Simulation summary

[HSE06] BiCdSe₂Br [Pnma]: calculated bandgap energy = 2.20 eV
[r2SCAN+rVV10] ZrO2(NO2) [Pmmn]: formation energy = -1.76 eV per atom
[r2SCAN with HSE06's shift] amorphous C₁₁H₁₄N₂₁Si₅₄ (ρ = 2.229 g/cm³) (remark: a learned potential made the glass; this method failed a lab check: refractive index): refractive index (633 nm) = 3.007
[r²SCAN] matlockite-type GdOCl: shear modulus = 39.4 GPa, elastic modulus = 102 GPa, Poisson's ratio = 0.29, mass per unit volume = 6.62 g/cc, bulk modulus under hydrostatic loading = 76.4 GPa, universal anisotropy index A^U = 1.0
[r²SCAN] AgCrS₂ [R3m]: net magnetization = 0.00 μB per atom
[HSE06+SOC] Ag₃Cu₃P₂S₈ [P1], p-type transport: thermoelectric power (TEP) at 600 K with doping of 1e+18 per cubic centimetre = 589 μV/K, thermoelectric power (TEP) at 600 K with doping of 1e+19 per cubic centimetre = 393 μV/K, thermoelectric power (TEP) at 600 K with doping of 1e+20 per cubic centimetre = 214 μV/K, thermoelectric power (TEP) at 600 K with doping of 1e+21 per cubic centimetre = 109 μV/K
[r²SCAN] YZrF₇ [P2₁]: E_above_hull = 19 meV per atom, energy of cohesion = 6.00 eV per atom, mass per unit volume = 3.73 g/cc
[r2SCAN+rVV10] BaSrTiS4 [P21/m]: elastic stiffness constant C44 = 17.6 GPa, elastic stiffness constant C55 = 27.3 GPa, elastic stiffness constant C66 = 4.8 GPa, elastic stiffness constant C15 = -17.0 GPa, elastic stiffness constant C25 = -1.0 GPa, elastic stiffness constant C35 = 7.3 GPa
[r2SCAN+U+rVV10] CsFe₂PuCl₈ [C2]: modulus of the Fe atomic spin moment with SO coupling = 3.45 μ_B, modulus of the Pu atomic spin moment with SO coupling = 4.53 μ_B, total spin mag. moment incl. SO coupling = 3.14 μB per formula unit
[r2SCAN+rVV10 and r2SCAN] orthorhombic LiInSe₂: maximum longitudinal piezoelectric coefficient e_33* = 0.26 C/m2, maximum longitudinal piezoelectric coefficient d_33* = 6.4 pC/N, maximum shear piezoelectric coefficient d = 11.9 pC/N, hydrostatic d coefficient magnitude = 0.7 pC/N, maximum longitudinal piezoelectric voltage coefficient = 82.7 mV m/N, maximum thickness-mode electromechanical coupling coefficient k_t² = 1.4 %
[HSE06+SOC] CaYCuTe₂Se [Cmcm], p-type transport: maximum PF/τ at room temperature with a Seebeck coefficient of at least 100 μV/K in magnitude = 2.2 ×10¹⁰ W/(m K² s), maximum PF/τ at 600 K with a Seebeck coefficient of at least 100 μV/K in magnitude = 14 ×10¹⁰ W/(m K² s)
[r²SCAN] Sc₄Pd₂CuAu [R3̄m]: wavelength at the reflectance minimum = 490 nm, reflectivity at the bottom of the spectral dip = 21 %
[r²SCAN] Y₂Cu₅Ga₃ [Ibam]: nearest-neighbour bond length d(Cu–Ga) = 2.37 angstrom, nearest-neighbour bond length d(Y–Cu) = 3.05 angstrom
[r²SCAN] CaPdSi3 [I4mm]: N_3d(E_F) of Ca in states/(eV·Ca atom) = 0.16, N_4d(E_F) of Pd in states/(eV·Pd atom) = 0.16, N_3p(E_F) of Si in states/(eV·Si atom) = 0.28
[r²SCAN] Ruddlesden-Popper Ba2ZrO4 [I4/mmm]: static relative permittivity = 35.6
[r2SCAN shifted to the HSE06 gap] FeGeS [P2₁/c]: calculated blueshift of the absorption onset from the bandgap = 0.10 eV, lowest photon energy with direct absorption coefficient α_dir ≥ 10 μm⁻¹ = 1.79 eV, α_dir(589 nm) = 22 per μm, ideal solar cell efficiency for a 0.5 μm thick absorber with direct absorption only = 29.0 %